DFT results

Au(111) on LaAlO3(10−14) (rhombohedral perovskite structure); r2SCAN+rVV10 with HSE06 band edges; n-type barrier height 2.11 eV
LaTiOsO6 (#149); DFT-r2SCAN; energy above the ground-state hull 14 meV/atom; atomisation energy per atom 6.40 eV per atom; crystallographic density Dx 6.52 g cm⁻³; ΔHf (incl. SOC) -2.644 eV per atom
glassy (ZrO2)0.486(HfO2)0.409(Ta2O5)0.105; r2SCAN+rVV10 (remark: a learned potential made the glass; this method failed its lab check; its conductivities tend to be low); thermal conductivity at 600 K from Allen-Feldman theory 1.06 W/mK
LaAg4Al3 (#166); DFT-HSE06; density of electronic states g(E) within roughly 0.2 eV on either side of the Fermi level 0.299 states/eV per atom
Ca2ScMoO6 (#14); r2SCAN+U; average on-site IFC (Ca) 118 N/m; average on-site IFC (Sc) 259 N/m; average on-site IFC (Mo) 500 N/m; average on-site IFC (O) 184 N/m
In2AlN2As (#8); DFT-PBEsol; density of electronic states g(E) within roughly 0.2 eV on either side of the Fermi level 0.183 states/eV per atom
LiLa2AuO2S2 (#115); DFT-PBEsol; frequency of the lowest Γ-point optical mode (negative values denote imaginary frequencies) 31.90 cm⁻¹; relative permittivity εr (electronic contribution, averaged over directions) 7.206; mean long-wavelength refractive index 2.684
UTe2Cl2 (C2/m); r2SCAN+rVV10; occupied Te 5p band centre relative to the VBM -2.34 eV; Cl 3p electron count per atom (filled states) 5.3; occupied Cl 3p band centre relative to the VBM -4.12 eV
CaAl2SiN4 (#31); DFT-r2SCAN (remark: signs depend on the cell's orientation); purely electronic Pockels coefficient r51 -0.41 pm/V; purely electronic Pockels coefficient r13 -0.40 pm/V
chalcopyrite BeSiN2 (I-42d), interstitial N; DD-RSH-CAM (remark: further charges may be stable); E(−/0) - E_VBM 4.40 eV; E_CBM - E(−/0) 1.41 eV
CoSb2O6 (#162), evaluated at temperature T = 300 K; r2SCAN+U; median phonon MFP for thermal transport 47 nm; median group velocity of heat-carrying phonons 3.2 km s⁻¹; median phonon scattering time for heat-carrying modes 13 ps
Na2In2GeS6 (Cc); LAK; formation energy -1.0 eV per atom